DFT results

crystal & space group & method & result \\
\hline
D019 Ti3Sn & P6_3/mmc, hexagonal & PET-MAD-S 1.6 (machine-learned potential) & cell volume V (8 atoms) 143.8 Å³ \\
CaLu2Ag2S5 & Cm, monoclinic & r²SCAN & cell volume V 427.6 Å³; number of atoms in the cell 20 \\
CdZnCl4 & I-4, tetragonal & GGA-PBEsol & cell volume V (12 atoms) 332.6 Å³ \\
Rb2LiBiF6 & Fm-3m, cubic & PET-MAD-S 1.6+D3(BJ) (machine-learned potential) & cell volume V (40 atoms) 637.2 Å³ \\
Ge3SSeTe & P3m1 & MS2 & cell volume V 135.4 Å³; number of atoms in the cell 6 \\
La2Cu2Ag & P4/mbm & PBE+D3 & cell volume V (10 atoms) 232.4 Å³ \\
Ta3Au & P4/mmm, tetragonal & MS-PBEl & cell volume V (Z = 1) 69.96 Å³ \\
Hg4TeSe3 & Pmn21 & r²SCAN & cell volume V (16 atoms) 495.8 Å³; volume per atom 30.99 Å³ \\
BaPb2O3 & Imma, orthorhombic & r²SCAN & cell volume V (Z = 4) 555.5 Å³ \\
CaMgSi & P4/nmm & rev-vdW-DF2 & cell volume V (6 atoms) 138.0 Å³ \\
B1 barium monoxide & - & AM05 & cell volume V (Z = 4) 169.2 Å³; volume per atom 21.15 Å³ \\
BaPt4Au8 & I4/mmm, tetragonal & r²SCAN & cell volume V (26 atoms) 489.6 Å³ \\
GaBNAs & P-6m2 & MACE-MPA-0+D3(BJ) (machine-learned potential) & cell volume V (4 atoms) 60.27 Å³ \\
NaHg2InTe4 & I-42m, tetragonal & r2SCAN+rVV10 & cell volume V 578.2 Å³; number of formula units Z 2 \\
Ru4Fe2NiAl7 & C2/m, monoclinic & PET-OMat-S (machine-learned potential) & cell volume V 363.3 Å³; number of formula units Z 2; volume per atom 12.97 Å³ \\
Ti2Ge2O5 & C2/m, monoclinic & r2SCAN+U & cell volume V (36 atoms) 562.3 Å³; volume per atom 15.62 Å³ \\
Mg8SeTe7 & Pmm2, orthorhombic & HSE & cell volume V 523.9 Å³; number of formula units Z 1; volume per atom 32.75 Å³ \\
C16H12I2N4O2 & P-1 & r2SCAN+rVV10 & cell volume V 829.4 Å³; number of atoms in the cell 72 \\
Ca2ScNbO6 & Fm-3m, cubic & MS-PBEl & cell volume V (40 atoms) 526.3 Å³; volume per atom 13.16 Å³ \\
K2NiF4-type Ba2ZrO4 & - & MACE-MPA-0 (machine-learned potential) & cell volume V 246.3 Å³; number of atoms in the cell 14; volume per atom 17.60 Å³ \\
Sn2Ge7Pb3 & P3m1 & MACE-MPA-0 (machine-learned potential) & cell volume V (Z = 1) 355.6 Å³; volume per atom 29.63 Å³ \\
Sr2MnReO6 & P21/c & r2SCAN+U & cell volume V 255.8 Å³; number of atoms in the cell 20 \\
Tc3P & C2/m, monoclinic & r²SCAN & cell volume V 212.3 Å³; number of formula units Z 4 \\
mercuric sulfide & Pmmn, orthorhombic & r²SCAN & cell volume V 341.5 Å³; number of formula units Z 6; volume per atom 28.46 Å³ \\
Ga2Al2NSb3 & Cm, monoclinic & GGA-PBEsol & cell volume V (Z = 2) 369.5 Å³ \\
orthorhombic perovskite strontium plumbate & - & GGA-PBE & cell volume V (Z = 4) 307.8 Å³; volume per atom 15.39 Å³ \\
PbMgS2 & I4/mcm, tetragonal & GGA-PBE & cell volume V 356.2 Å³; number of formula units Z 4 \\
hexagonal BaVSe3 & P63/mmc & GGA-PBE & cell volume V 254.6 Å³; number of formula units Z 2; volume per atom 25.46 Å³ \\
Ge5C & Imm2, orthorhombic & MACE-MPA-0 (machine-learned potential) & cell volume V 224.2 Å³; number of atoms in the cell 12 \\
CrNiSi2 & P2_1, monoclinic & r²SCAN & cell volume V 185.9 Å³; number of atoms in the cell 16 \\
TmZr3 & P63/mmc & r²SCAN & cell volume V (8 atoms) 197.8 Å³ \\
tantalum phosphide & P-6m2, hexagonal & GGA-PBEsol & cell volume V (Z = 1) 30.99 Å³ \\